First-principles data

formula & space group & case & functional & result \\
\hline
rhombohedral AuSn$_{2}$Sb & R$\bar{3}$m & +3% biaxial strain in the (0001) plane, other dimensions held & PET-OMAD-S (machine-learned potential) & lowest ω$_{opt}$(Γ) (< 0 if imaginary) 54.46 cm⁻¹ \\
orthorhombic BaIrZn$_{3}$ & Imma & - & r2SCAN meta-GGA & position of the reflectivity dip 410 nm; R$_{min}$ at the reflectivity dip 30 % \\